monoclinic Ir3Se2Te4 in #12
functional: PET-OMat-S (machine-learned potential)
remark: without LO-TO splitting
highest Γ-point phonon frequency: 219 cm-1

hexagonal CuNi4Ca in #187
functional: DFT (r2SCAN)
principal component of the electric field gradient at the calcium site: 2.13 ×10²¹ V/m²
η of the EFG at Ca: 0.00
magnitude of e²qQ/h at the Ca site: 2.10 MHz
highest ν_NQR(Ca): 0.451 MHz
principal component of the electric field gradient at the copper site: -4.32 ×10²¹ V/m²
η of the EFG at Cu: 0.00